Simulation summary

We ran DFT-PBEsol on Ge1 Ni1 Ru1 Si1 (P4mm) and found that its E_form is -0.36 eV/atom.
We ran DFT-r2SCAN on the calcium gallium nitride CaGaN (P4/nmm) and found that its E_form is -0.86 eV/atom.
When wurtzite ZnSe (P63mc) is calculated with DFT (LDA), the E_form is -0.67 eV/atom. In experiments on ZnSe (F-43m), the formation enthalpy is -159.1 kJ/mol (298 K).
When the gadolinium molybdenum carbide Gd2Mo2C3 (C2/m) is calculated with DFT-r2SCAN, the E_form is -0.38 eV/atom.
We ran DFT-r2SCAN on tetrataenite (FeNi) and found that its E_form is -0.10 eV/atom.
When Y2O2S (Amm2) is calculated with DFT-r2SCAN, the E_form is -3.42 eV/atom.
We ran PBE0 on KSc(SO4)2 (C2) and found that its E_form is -2.05 eV/atom.
When Hf6Ni8Ir8Si7 (Fm-3m) is calculated with DFT-r2SCAN, the E_form is -0.88 eV/atom.